Computed values

ZrIn$_{2}$ (#65)
functional: DFT-r2SCAN
formation energy relative to the convex hull: 0.0 meV per atom
cohesive energy of the solid: 3.90 eV atom⁻¹
total density of states (TDOS) at E$_{F}$: 0.35 per eV per atom
bare Sommerfeld coefficient: 2.52 mJ/(mol K²)
ρ: 8.01 g/cc

ordered Mg$_{0.5}$Cd$_{0.5}$CoNiIn (#115), 1 + 1 superlattice
functional: PBEsol+DMFT
Sommerfeld parameter γ: 13.604 mJ/(mol K²)

BaFeGe$_{2}$ (#12)
functional: DFT-r2SCAN
formation energy relative to the convex hull: 190 meV per atom
cohesive energy of the solid: 3.90 eV atom⁻¹
total density of states (TDOS) at E$_{F}$: 0.44 per eV per atom
bare Sommerfeld coefficient: 4.12 mJ/(mol K²)
ρ: 6.05 g/cc

Pd4Zn2InSn (P4/mmm)
functional: DFT-r2SCAN
formation energy relative to the convex hull: 47 meV per atom
cohesive energy of the solid: 3.65 eV atom⁻¹
total density of states (TDOS) at E$_{F}$: 0.34 per eV per atom
bare Sommerfeld coefficient: 6.32 mJ/(mol K²)
ρ: 10.35 g/cc
SOC-corrected formation energy: -0.516 eV atom⁻¹